Simulation summary

CeP2Ru2 in #139; r²SCAN; bulk modulus K: 139 GPa
CuGaPt in #62; r²SCAN; bulk modulus K: 175 GPa
BN in #216, (001) biaxial strain, ε = -1.5%; GGA-PBEsol; bulk modulus K: 420 GPa [lab value: unstrained BN (zincblende, F-43m): bulk modulus = 382 GPa (angle-dispersive XRD)]
CMoV in #156; r²SCAN; bulk modulus K: 260 GPa
Ga4Li3 in #115; r²SCAN; bulk modulus K: 51 GPa
ordered Mg0.5Cd0.5Te in #115; GGA-PBEsol; bulk modulus K: 39 GPa
KO8TaV2 in #148, spin polarisation off; r²SCAN; bulk modulus K: 18 GPa
MgS in #160; r²SCAN; bulk modulus K: 66 GPa [lab value: MgS (Fm-3m): bulk modulus = 78.9 GPa]
In2Sr in #194; r²SCAN; bulk modulus K: 39 GPa
IrNb in #123; r²SCAN; bulk modulus K: 274 GPa [lab value: bulk modulus = 301 GPa (CuAu type)]
HgSSe2Zn2 in #119; PET-OMat-S (machine-learned potential); bulk modulus K: 54 GPa
KPb2Ta3O10 in P1; r²SCAN; bulk modulus K: 89 GPa
TlBiTeSe in C2/m; GGA-PBEsol; bulk modulus K: 38 GPa
AlRuReO6 in P42nm; r²SCAN; bulk modulus K: 265 GPa
Ru2SnU2 in #127; r²SCAN; bulk modulus K: 134 GPa
PbSe2 in #140; r²SCAN+rVV10; bulk modulus K: 54 GPa